Computed values

DFT-PBEsol run on ordered Si1.5Ge0.5C3 (space group Cm), -1.2% uniaxial strain along [100] finished: median photon energy hν for optical transitions = 6.777 eV, strain energy = 2.480 meV per atom, σ_uniaxial (tensile > 0) = -6.697 GPa